formula	space group	theory	highest LO frequency of the IR-active modes [1/cm]
silver copper sulfide	#62	r2SCAN	337
Ag3SiF7	#8	r2SCAN	787
HgCd7Te8	#216	r2SCAN and r2SCAN+rVV10	164
BaCo2Si2O7	#15	r2SCAN+U and HSE06	1037
LaInTeO6	P312	r2SCAN	706
indium disilicate	#227	r2SCAN	831
Ba3Mn2ZrO9	#194	r2SCAN+U and HSE06	736
olivine-type CaCoGeO4	-	r2SCAN+U and HSE06	813